Simulation summary

With PET-OMat, quasi-harmonic to first order, at constant pressure (on a structure that the potential relaxed and DFT didn't), we obtain for Ge1 Li1 Ni3 (#160) a C_p at 300 K (MLIP) of 114.5 J/(mol K).
Calculations on KBaBi (Pnma) with a learned potential, quasi-harmonic to first order, at constant pressure, on a structure that the potential relaxed and DFT didn't yield a C_p at 300 K (MLIP) of 75.9 J/(mol K).
With a learned potential, quasi-harmonic to first order, at constant pressure, on a structure that the potential relaxed and DFT didn't, we obtain for Co2TiGa (Fm-3m) a C_p at 300 K (MLIP) of 92.4 J/(mol K).
With a learned potential, quasi-harmonic to first order, at constant pressure, on a structure that the potential relaxed and DFT didn't, we obtain for Ca1 Co2 O4 (#59) a C_p at 300 K (MLIP) of 123.2 J/(mol K).
With a learned potential, quasi-harmonic to first order, at constant pressure, on a structure that the potential relaxed and DFT didn't, we obtain for Mo4 P5 Pd1 (#194) a C_p at 300 K (MLIP) of 216 J/(mol K).
Calculations on ScCoB4 (Pbam) with a learned potential, quasi-harmonic to first order, at constant pressure, on a structure that the potential relaxed and DFT didn't yield a C_p at 300 K (MLIP) of 95.4 J/(mol K).
With a learned potential, quasi-harmonic to first order, at constant pressure, on a structure that the potential relaxed and DFT didn't, we obtain for Cd1 In3 Pd2 (#51) a C_p at 300 K (MLIP) of 148.8 J/(mol K).
Calculations on G-phase Mg6Ni16Si7 with a learned potential, quasi-harmonic to first order, at constant pressure, on a structure that the potential relaxed and DFT didn't yield a C_p at 300 K (MLIP) of 658 J/(mol K).
With PET-MAD, quasi-harmonic to first order, at constant pressure (on a structure that the potential relaxed and DFT didn't), we obtain for Al2 Hf6 Ru1 (#189) a C_p at 300 K (MLIP) of 215.1 J/(mol K).
With a learned potential, quasi-harmonic to first order, at constant pressure, on a structure that the potential relaxed and DFT didn't, we obtain for Al1 Ge2 Sm2 (#127) a C_p at 300 K (MLIP) of 122.0 J/(mol K).
Calculations on Be1 Co2 Si1 (#225) with a learned potential, quasi-harmonic to first order, at constant pressure, on a structure that the potential relaxed and DFT didn't yield a C_p at 300 K (MLIP) of 82.4 J/(mol K).
With a learned potential, quasi-harmonic to first order, at constant pressure, on a structure that the potential relaxed and DFT didn't, we obtain for H1 La1 O2 (#198) a C_p at 300 K (MLIP) of 68.4 J/(mol K).
Calculations on Hf6 Ir8 Ni8 Si7 (#225) with PET-OMAD, quasi-harmonic to first order, at constant pressure (on a structure that the potential relaxed and DFT didn't) yield a C_p at 300 K (MLIP) of 676 J/(mol K).
With a learned potential, quasi-harmonic to first order, at constant pressure, on a structure that the potential relaxed and DFT didn't, we obtain for La3 Sb5 V1 (#193) a C_p at 300 K (MLIP) of 225.0 J/(mol K).
Calculations on Ge4 La2 Pd3 (#63) with a learned potential, quasi-harmonic to first order, at constant pressure, on a structure that the potential relaxed and DFT didn't yield a C_p at 300 K (MLIP) of 219.6 J/(mol K).
With PET-MAD, quasi-harmonic to first order, at constant pressure (on a structure that the potential relaxed and DFT didn't), we obtain for H6 Lu1 Th2 (#139) a C_p at 300 K (MLIP) of 108.0 J/(mol K).
With a learned potential, quasi-harmonic to first order, at constant pressure, on a structure that the potential relaxed and DFT didn't, we obtain for N1 Os3 Zr5 (#193) a C_p at 300 K (MLIP) of 209.7 J/(mol K).
Calculations on Lu2 Ni3 Zn14 (#166) with a learned potential, quasi-harmonic to first order, at constant pressure, on a structure that the potential relaxed and DFT didn't yield a C_p at 300 K (MLIP) of 466 J/(mol K).
With PET-OMAD, quasi-harmonic to first order, at constant pressure (on a structure that the potential relaxed and DFT didn't), we obtain for P1 Zr1 (#194) a C_p at 300 K (MLIP) of 44.6 J/(mol K).
Calculations on GeTa4O12 (I-4) with PET-MAD, quasi-harmonic to first order, at constant pressure (on a structure that the potential relaxed and DFT didn't) yield a C_p at 300 K (MLIP) of 318 J/(mol K).
With PET-OMAD, quasi-harmonic to first order, at constant pressure (on a structure that the potential relaxed and DFT didn't), we obtain for Ca1 N2 Nb1 (#166) a C_p at 300 K (MLIP) of 80.0 J/(mol K).
Calculations on monoclinic FePO4 with a learned potential, quasi-harmonic to first order, at constant pressure, on a structure that the potential relaxed and DFT didn't yield a C_p at 300 K (MLIP) of 97.8 J/(mol K).
Calculations on LaTcSi2 (Cmcm) with a learned potential, quasi-harmonic to first order, at constant pressure, on a structure that the potential relaxed and DFT didn't yield a C_p at 300 K (MLIP) of 90.8 J/(mol K).
Calculations on Na2 Se4 Si1 Zn1 (#121) with PET-OMAD, quasi-harmonic to first order, at constant pressure (on a structure that the potential relaxed and DFT didn't) yield a C_p at 300 K (MLIP) of 196.8 J/(mol K).